DFT results

We ran PBEsol on monoclinic niobia (space group No. 12) and found that its E_f is -2.6 eV/atom. When Nb2O5 (phase not stated) is measured, the formation enthalpy is -1940 kJ/mol (298 K).
When tetragonal SnZn2S4 (space group No. 121) is calculated with r2SCAN, the E_f is -0.7 eV/atom.
When tetragonal Al5Co4Ta (space group No. 123) is calculated with PBEsol, the E_f is -0.5 eV/atom.
When monoclinic Sc6P2OS3 (space group No. 12) is calculated with r2SCAN, the E_f is -2.1 eV/atom.
When rhombohedral TiScFe2O6 (space group No. 146) is calculated with r²SCAN+U, the E_f is -2.7 eV/atom.
When monoclinic In5Co2Ti2Zr2 (space group No. 10) is calculated with r2SCAN, the E_f is -0.3 eV/atom.
When La2NiP (space group Pnma) is calculated with HSE06, the E_f is -1.0 eV/atom.
We ran r2SCAN on orthorhombic Sn8Ti3 (space group No. 47) and found that its E_f is 0.1 eV/atom.
We ran r2SCAN on Chevrel phase Mo6InS8 and found that its E_f is -0.8 eV/atom.
We ran r²SCAN+rVV10 on CsCd2InCl6 (space group Cmcm) and found that its E_f is -1.5 eV/atom.
We ran LDA on AlAsO4 (space group Cmcm) (remark: doubtful: it includes the strain energy of another functional's geometry) and found that its E_f is -2.2 eV/atom. When AlAsO4 (P3121) is measured, the formation enthalpy is -1431.1 kJ/mol (298.15 K).
When orthorhombic NbTaO5 (space group No. 62) is calculated with HSE06, the E_f is -2.8 eV/atom.
We ran r2SCAN on hexagonal HgPb5Se4Te2 (space group No. 187) and found that its E_f is -0.4 eV/atom.
When orthorhombic PtTaS5 (space group No. 63) is calculated with r²SCAN+rVV10, the E_f is -0.7 eV/atom.
When monoclinic LaTlGe2O6 (space group No. 15) is calculated with r2SCAN, the E_f is -2.2 eV/atom.
We ran r²SCAN+U on monoclinic MoBa3NaO6 (space group No. 15) and found that its E_f is -2.6 eV/atom.